Computed values

trigonal VMoW2Te8 in P3m1 by r2SCAN+rVV10 -> volume of the conventional unit cell 311.0 Å³, number of formula units Z 1
trigonal Pb2Mg2Se3Te in P3m1 by PET-MAD-S 1.6 (machine-learned potential) -> volume of the conventional unit cell 272.6 Å³, number of formula units Z 1
In2Al3As4Bi in I-4m2 by GGA-PBEsol -> volume of the conventional unit cell 531.9 Å³, number of atoms in the cell 20
tetragonal Ni3Pt4Cr in I4/mmm by LDA -> volume of the conventional unit cell (16 atoms) 202.1 Å³, volume per atom 12.63 Å³
orthorhombic Ga2Ir3Mn2 in Immm by r²SCAN -> volume of the conventional unit cell (Z = 2) 196.1 Å³, volume per atom 14.01 Å³
β-InSe in P63/mmc by SevenNet-0+D3(BJ) (machine-learned potential) -> volume of the conventional unit cell (Z = 4) 238.6 Å³, volume per atom 29.82 Å³
hexagonal AgNa2P in P63/mmc by HSE -> volume of the conventional unit cell 162.9 Å³, number of formula units Z 2, volume per atom 20.36 Å³
Ca4N2BrF in Pm by r²SCAN -> volume of the conventional unit cell (8 atoms) 155.1 Å³
aluminum arsenide by RPBE -> volume of the conventional unit cell (8 atoms) 192.0 Å³
tetragonal Al8Co4Zr in I4/mmm by r²SCAN -> volume of the conventional unit cell 351.8 Å³, number of formula units Z 2
Ba2CrThTe7 in Pnma by r2SCAN+rVV10 -> volume of the conventional unit cell (Z = 4) 1489 Å³
orthorhombic Fe2Y3Si4 in Amm2 by r²SCAN -> volume of the conventional unit cell (Z = 2) 330.7 Å³
GaO in Cmc21 by r2SCAN+rVV10 -> volume of the conventional unit cell 243.7 Å³, number of formula units Z 8
chalcopyrite magnesium germanium phosphide by HSE -> volume of the conventional unit cell 352.5 Å³, number of formula units Z 4
monoclinic BeLiN in P21/c by r2SCAN+rVV10 -> volume of the conventional unit cell 94.32 Å³, number of formula units Z 4
orthorhombic barium metaniobate in C2221 by HSE -> volume of the conventional unit cell (Z = 8) 993.6 Å³
monoclinic Ti4O3N2 in C2/m by r²SCAN -> volume of the conventional unit cell (Z = 4) 350.6 Å³, volume per atom 9.740 Å³
rock-salt niobium(IV) carbide by GGA-PBE -> volume of the conventional unit cell 89.79 Å³, number of atoms in the cell 8
R8 silicon in R-3 by GGA-PBE -> volume of the conventional unit cell (hexagonal axes, 24 atoms) 438.9 Å³
tetragonal Ni5Fe4 in I4/mmm by HSE (remark: doubtful: it relaxed to a cell whose proportions differ from the given one's by over 8%) -> volume of the conventional unit cell (18 atoms) 210.9 Å³
trigonal ordered In0.5Ga0.5S0.5Se0.5 in P3m1 by PET-OMAD-S+D3(BJ) (machine-learned potential) -> volume of the conventional unit cell (8 atoms) 190.2 Å³
monoclinic Sn6Ag3As in P21/m by r²SCAN -> volume of the conventional unit cell 2339 Å³, number of formula units Z 8
ZnS in P6422 by PBE+D3(BJ) -> volume of the conventional unit cell (6 atoms) 105.6 Å³
AlInGa2Sb4 in P-42m by r²SCAN -> volume of the conventional unit cell (8 atoms) 244.4 Å³
rhombohedral Co3Ta2Si in R-3m by r²SCAN -> volume of the conventional unit cell (hexagonal axes, Z = 3) 225.5 Å³
orthorhombic AlIn3P3As in Amm2 by r2SCAN+SOC -> volume of the conventional unit cell 399.3 Å³, number of formula units Z 2
tetragonal lanthanum niobate in P-4m2 by GGA-PBE -> volume of the conventional unit cell 76.98 Å³, number of formula units Z 1, volume per atom 12.83 Å³
tetragonal GaZn5Mn4 in P4/m by r²SCAN -> volume of the conventional unit cell (10 atoms) 141.9 Å³
CaMgAu2 in P4/mmm by MACE-MPA-0 (machine-learned potential) -> volume of the conventional unit cell (Z = 1) 83.82 Å³
orthorhombic SnZrMgO4 in Pnma by r2SCAN+rVV10 -> volume of the conventional unit cell (28 atoms) 360.9 Å³
tetragonal Si2SnGe in P-4m2 by r²SCAN -> volume of the conventional unit cell 97.22 Å³, number of formula units Z 1
Pd4Pt3P2 in P-1 by r²SCAN -> volume of the conventional unit cell 139.8 Å³, number of atoms in the cell 9